compound; space group; case; method; remark; result
Ge1 I4 Mg1; #12; -; r²SCAN+rVV10 shifted to the HSE06 gap; -; "RI (long-wavelength limit) 2.43; optical dielectric constant 5.89; 589 nm refractive index 2.61; static electronic birefringence 0.100; birefringence at 589 nm 0.150; νd 9.6"
Br1 Hg1 I1; #36; -; r²SCAN+rVV10; -; "shear modulus μ 5.5 GPa; Young modulus 14.3 GPa; Poisson's ratio 0.29; calculated density 6.32 g cm⁻³; K 11.0 GPa; universal anisotropy 1.7"
Cu8GaGe2; Immm; -; r²SCAN; -; "optical dielectric constant (real part, 633 nm) -9.8; imaginary part of the dielectric function at 633 nm 8.2"
monoclinic Ga₂O₃; -; Ge replacing Ga; HSE; shallow levels aren't counted; q (only stable state) 1 e
V₂Mo₃S₁₀ (vanadium molybdenum sulfide); #63; -; r²SCAN+rVV10; -; calculated band-gap energy 0.00 eV
In1 Se3 Si1; #162; -; r²SCAN+rVV10; -; area-normalized exfoliation energy 16.7 meV/Å²
Cu4UO5; I4/m; -; r²SCAN+D4; doubtful; directionally averaged hole effective mass (harmonic mean) 2.495 m0
Ni2ZnAl2; P4/mbm; -; r²SCAN; -; "optical dielectric constant (real part, 633 nm) -6.9; imaginary part of the dielectric function at 633 nm 25"